DFT results

crystal	symmetry	case	theory	directionally averaged tensile surface stress [N/m]
(211) cubic perovskite SrGeO₃ surface	-	terminated by half a plane of O over SrGeO	DFT (r2SCAN)	0.0
(100) Al₂PtIrLa surface	P4/nmm	terminated by Al2PtIrLa over Al2PtIrLa	DFT (r2SCAN)	1.2
(100) cubic Laves phase Pd₂Ca surface	-	terminated by half a plane of Ca over 2 Pd	DFT (r2SCAN)	1.1
(130) ε-SnCu₃ surface	Cmcm	terminated by half a plane of Cu2Sn2 over SnCu3, 4 Cu and Cu2Sn2	DFT (r2SCAN)	1.4
(101) Ga₂Co₃Ge₂ surface	Immm	terminated by Ge over Co	DFT (r2SCAN)	3.0
(001) InAu₂ surface	I4/mmm	terminated by Au over In	DFT (r2SCAN)	-1.4
(001) ZnNbZr₂ surface	P4/mmm	terminated by half a plane of Zn over Zr	DFT (r2SCAN)	0.4
(110) PtGdSb surface	F4̄3m	terminated by PtGdSb over PtGdSb	DFT (r2SCAN)	1.3
YNiGa4	Cmcm	(010) surface, ending in half a plane of Ga over Ga	DFT (r2SCAN)	1.1
(110) IrSc₂O₆ surface	P4₂/mnm	terminated by O over 2 O	DFT (r2SCAN)	0.8
(100) In₄Pd₂Y₅ surface	Pbam	terminated by Y over In	DFT (r2SCAN)	0.7
(001) V₂TaO₆ surface	P4₂/mnm	terminated by VO₂ over TaO₂	DFT (r2SCAN)	0.1
(001) Co₅B₁₆ surface	Pmma	terminated by B over 2 Co, half a plane of B and 2 B	DFT (r2SCAN)	1.5
(100) PdNiLa₃ surface	C2/m	terminated by La over Pd	DFT (r2SCAN)	0.3
(110) Rh₃YC surface	Pm3̄m	terminated by half a plane of Rh over YRhC	DFT (r2SCAN)	2.1
(011̄2) BiSrBa₃O₆ surface	R3̄	terminated by half a plane of Ba₂Sr₂ over O	DFT (r2SCAN)	1.2